First-principles data

We ran PBEsol on 20 nm P-doped Si (7.5×10²⁰ cm⁻³) on B-doped Si (1×10¹⁸ cm⁻³) after annealing at 1250 °C for 0.0054 s with 0.8 times the interstitial concentration and found that its drive-in is 9.57 nm, its sheet resistance is 201 Ω/sq, its slope at the junction is 1.04 nm/decade and its active dopant at the surface is 41.9 10¹⁹ cm⁻³.